crystal  symmetry  system  functional  phonon thermal conductivity [W/(m·K)]  isotope-pure lattice thermal conductivity (LTC) [W/(m·K)]  lattice thermal conductivity of a polycrystal with 100 nm grains [W/(m·K)]  thermal diffusivity α (lattice only) [mm²/s]  CV per unit volume [MJ/(m³ K)]  specific-heat-weighted anharmonic phonon linewidth in percent of frequency
CuGeSiP3  Cm  at 600 K  DFT (r2SCAN)  12  13  5.7  5.8  2.15  1.8